Simulation summary

* Co4P4Se3S (R3), +1% biaxial strain in the (11-20) plane: DFT (r2SCAN) volume per atom 14.4 Å³ per atom